| Compound | Symmetry | Functional | Result |
|---|---|---|---|
| Li4BiCuO6 | C2 | r2SCAN | cell volume 230.4 Å³; number of atoms in the cell 24; volume per atom 9.600 Å³ |
| Y3Cu | P4/mmm, no. 123 | r2SCAN | unit-cell volume 108.9 Å³; number of formula units Z 1 |
| Ta3Cu2Al3 | P3m1, no. 156 | PET-OMat-S (machine-learned potential) | conventional cell volume 134.3 Å³; number of atoms in the cell 8 |
| V3CoNi2Si3 | P3m1, no. 156 | r2SCAN+rVV10 | cell volume 119.7 Å³; number of formula units Z 1 |
| Ga7AlP8 | F-43m, no. 216 | r2SCAN | unit-cell volume 1297 Å³; number of formula units Z 4; volume per atom 20.27 Å³ |
| CaAuSb | P6_3mc, no. 186 | r2SCAN | volume of the unit cell (6 atoms) 150.8 Å³ |
| Na2SrSnTe4 | I-42m, no. 121 | r2SCAN+rVV10 | conventional cell volume (Z = 2) 564.6 Å³ |
| SiO2 | C2, no. 5 | MACE-MPA-0 (machine-learned potential) | conventional cell volume 421.0 Å³; number of atoms in the cell 24 |